Within r²SCAN+rVV10, Ga2Te (P-3m1) is found to have a net magnetic moment of 0.00 μB/formula unit. Within r2SCAN meta-GGA, SnZnAsP (I2_12_12_1) is found to have a net magnetic moment of 0.00 μB/formula unit. FeNi3 (I4/mmm) was studied in DFT (PBEsol), where its net magnetic moment equals 4.47 μB/formula unit. orthorhombic GaScSr2O5 was studied in HSEsol, where its net magnetic moment equals 0.00 μB/formula unit. Pd2Mn2Rb3F12 (Pmm2) was studied in r²SCAN+U (remark: the magnetic order is undecided), where its net magnetic moment equals 9.00 μB/formula unit. NiPdPtFe3 (Amm2) was studied in DFT (PBEsol) (remark: another spin order may be lower), where its net magnetic moment equals 9.69 μB/formula unit. Within r2SCAN meta-GGA, AlGdO2 (P2_1/c) (remark: the magnetic order is undecided) is found to have a net magnetic moment of 0.00 μB/formula unit. RuTi8La7Sb8O48 (P312) was studied in r²SCANh (remark: the magnetic order is undecided), where its net magnetic moment equals 5.00 μB/formula unit. FeSrNO2 (P4/mmm) was studied in r2SCAN meta-GGA (remark: another spin order may be lower), where its net magnetic moment equals 2.80 μB/formula unit. PaSn4 (I4/m) was studied in r2SCAN meta-GGA, where its net magnetic moment equals 0.00 μB/formula unit. As2SeS2 (C2/c) was studied in rev-vdW-DF2, where its net magnetic moment equals 0.00 μB/formula unit. HfZn4N4 (Pnnm) was studied in r2SCAN meta-GGA, where its net magnetic moment equals 0.00 μB/formula unit. GeTa2MoO10 (Cm) was studied in r2SCAN meta-GGA, where its net magnetic moment equals 0.00 μB/formula unit. Al2NiHf6 (Ama2) was studied in r2SCAN meta-GGA, where its net magnetic moment equals 0.00 μB/formula unit. HfY4N4 (I4/m) was studied in r2SCAN meta-GGA, where its net magnetic moment equals 0.00 μB/formula unit. CoLaSr3O6 (R-3c) was studied in r2SCAN meta-GGA, where its net magnetic moment equals 0.00 μB/formula unit.